First-principles data

compound  space group  theory  remark  result
tetragonal LaCoGe3  I4mm, No. 107  r²SCAN+D4  -  magnetic moment 0.00 μB/formula unit
trigonal CaMg2Sb2  P-3m1, No. 164  HSE06 hybrid DFT  -  total magnetic moment per formula unit 0.00 μB
tetragonal CeRhIn5  P4/mmm, No. 123  DFT (PBE)  -  magnetic moment 0.81 μB/formula unit
monoclinic NdCrOSeS  C2/m, No. 12  r2SCAN meta-GGA  4f moments left out; the magnetic order is undecided  net magnetic moment per formula unit 3.0 μB
Tl2In3Re5O20  C2/m  r2SCAN meta-GGA  -  total magnetic moment per formula unit 0.00 μB
Fe2TiO4  Imma  BEEF-vdW  -  total spin moment 0.04 μB per formula unit
trigonal LuMn5Te8  P3m1, No. 156  r²SCAN+rVV10  -  total magnetic moment 0.00 μB per formula unit
triclinic cupric oxide  P-1, No. 2  r²SCAN+U  -  magnetic moment per formula unit 0.00 μB
orthorhombic Co6B2As  Immm, No. 71  r2SCAN meta-GGA  -  magnetic moment 7.4 μB/formula unit
V2Pd3Au3  Fmmm  OFR2  another spin order may be lower  net magnetic moment per formula unit 5.22 μB
Sc2TiPt3  Immm  r2SCAN meta-GGA  -  magnetic moment 0.00 μB/formula unit
tetragonal IrSF  P41, No. 76  r²SCAN+rVV10  -  total magnetic moment per formula unit 0.00 μB
cubic FrPaS3  Pm-3m, No. 221  r²SCAN+rVV10  -  net magnetic moment per formula unit 0.00 μB
orthorhombic Hf3Sn2B3  Imma, No. 74  r2SCAN meta-GGA  -  magnetic moment 0.00 μB per formula unit
rhombohedral Ca2PBr  R-3m, No. 166  r²SCAN+rVV10  -  net magnetic moment 0.00 μB per formula unit
Zr5Ge2Si  Cmcm  r2SCAN meta-GGA  -  total spin moment 0.00 μB per formula unit
monoclinic NbMn2Te6  C2/m, No. 12  DFT (PBEsol)  another spin order may be lower  total magnetic moment 4.47 μB per formula unit
Sc3Ni7Si5  Fmm2  r2SCAN meta-GGA  -  net magnetic moment 0.00 μB/formula unit
orthorhombic Nb5GaC2  Immm, No. 71  r2SCAN meta-GGA  -  magnetic moment 0.00 μB per formula unit
triclinic AgSc31Se32S16  P1, No. 1  r²SCANh  -  net moment 0.00 μB/formula unit
LiPd6In8  R-3  r2SCAN meta-GGA  -  total spin moment per formula unit 0.00 μB
tetragonal HfTi2Ag  P4/mmm, No. 123  r2SCAN meta-GGA  -  magnetic moment 0.00 μB/formula unit
wurtzite manganese(II) oxide  -  r²SCAN+U  -  net moment per formula unit 0.00 μB
kamiokite (Fe2Mo3O8)  -  HSE06 hybrid DFT  in its own antiferromagnetic order  magnetic moment 0.00 μB/formula unit